CaEuAu2In4 (Amm2) by r2SCAN -> states at the Fermi level per eV per atom of its element (Ca 3d) 0.29, states at the Fermi level per eV per atom of its element (Eu 5d) 0.44, states at the Fermi level per eV per atom of its element (Eu 4f) 0.65, states at the Fermi level per eV per atom of its element (Au 5d) 0.050, states at the Fermi level per eV per atom of its element (In 5s) 0.042, states at the Fermi level per eV per atom of its element (In 5p) 0.28
Ca₂LaCu₄Si₄ (No. 71) by r2SCAN -> states at the Fermi level per eV per atom of its element (Ca 3d) 0.38, states at the Fermi level per eV per atom of its element (La 5d) 0.69, states at the Fermi level per eV per atom of its element (La 4f) 0.076, states at the Fermi level per eV per atom of its element (Cu 3d) 0.13, states at the Fermi level per eV per atom of its element (Si 3p) 0.47
Pd₃Au₁₂In (No. 123) by r2SCAN -> states at the Fermi level per eV per atom of its element (Pd 4d) 0.21, states at the Fermi level per eV per atom of its element (Au 5d) 0.094, states at the Fermi level per eV per atom of its element (In 5s) 0.12, states at the Fermi level per eV per atom of its element (In 5p) 0.38
ScSnO₂ (No. 166) by r2SCAN -> states at the Fermi level per eV per atom of its element (Sc 3d) 0.016, states at the Fermi level per eV per atom of its element (Sn 5s) 0.11, states at the Fermi level per eV per atom of its element (Sn 5p) 0.21, states at the Fermi level per eV per atom of its element (O 2p) 0.028
MoCo3Ga2 (P4/mmm) by r2SCAN -> states at the Fermi level per eV per atom of its element (Mo 4d) 0.64, states at the Fermi level per eV per atom of its element (Co 3d) 0.49, states at the Fermi level per eV per atom of its element (Ga 4s) 0.012, states at the Fermi level per eV per atom of its element (Ga 4p) 0.096
V₁₂CrAl₃ (No. 47) by r2SCAN -> states at the Fermi level per eV per atom of its element (V 3d) 0.90, states at the Fermi level per eV per atom of its element (Cr 3d) 0.25, states at the Fermi level per eV per atom of its element (Al 3p) 0.14
MgHf₂C (No. 166) by r2SCAN -> states at the Fermi level per eV per atom of its element (Hf 5d) 0.61, states at the Fermi level per eV per atom of its element (C 2p) 0.12
TiH₂Se₂ (No. 12) by r2SCAN+rVV10 -> states at the Fermi level per eV per atom of its element (Ti 3d) 0.47, states at the Fermi level per eV per atom of its element (H 1s) 0.00, states at the Fermi level per eV per atom of its element (Se 4p) 0.074